Calculated properties

- La2Ir3Si5 (Ibam, #72): r²SCAN main component Vzz of the EFG tensor at La 5.11 ×10²¹ V/m², La quadrupolar asymmetry parameter ηQ 0.67, magnitude of CQ(La) 25.4 MHz, highest pure quadrupole resonance frequency of lanthanum 5.20 MHz
- A15 Ti3Ir (Pm-3n), (111) surface: r²SCAN surface formation energy 2.12 J m⁻²
- NaIrCdH6 (F-43m, #216): r²SCAN mean atomic volume 9.3 Å3/atom
- Ba2LaGeSe5 (Cmc21, #36): r²SCAN+rVV10 elastic modulus c44 15.6 GPa, elastic modulus c55 28.4 GPa, elastic modulus c66 22.7 GPa
- TiTaIr2 (P4/mmm, #123): r²SCAN K0 274 GPa
- BaSrW2O8 (I-4m2, #119): r²SCAN+SOC valence-band spin splitting 0.00 meV, conduction-band spin splitting 0.00 meV
- Nb4InSnC2 (P-6m2): r²SCAN main component Vzz of the EFG tensor at In -21.2 ×10²¹ V/m², In quadrupolar asymmetry parameter ηQ 0.00, magnitude of CQ(In) 395 MHz, highest pure quadrupole resonance frequency of indium 65.8 MHz, main component Vzz of the EFG tensor at Sn -25.4 ×10²¹ V/m², Sn quadrupolar asymmetry parameter ηQ 0.00
- Cs13Nb2In6As10 (P-1, #2): r²SCAN+rVV10 effective hole mass along a direction tilted 27° from the normal to the b–c plane 6.2 m_0, hole effective mass at 11° from [1−11] 7.1 m_0, hole effective mass at 16° from the b axis 21 m_0
- Zr8C3N4O (R-3m, #166), Si_{C} center, substitution level 1/6: PET-OMat-S (machine-learned potential) substitution energy E_sub 3.24 eV
- Y4Ag3Sn (I4/mmm): r²SCAN reflectivity at 450 nm 39 %, reflectivity at 550 nm 47 %, reflectivity at 633 nm 50 %, reflectivity at 650 nm 51 %
- Bi2InO6 (P321): r²SCAN volume-specific absorption cross-section σ_abs/V of a small sphere in H₂O (400–700 nm) 12 μm²/μm³, volume-specific absorption cross-section σ_abs/V of a small sphere in H₂O (700–1350 nm) 7.6 μm²/μm³
- Ba2Pt5Au12 (R-3m, #166): r²SCAN calculated SOC-corrected band gap 0.00 eV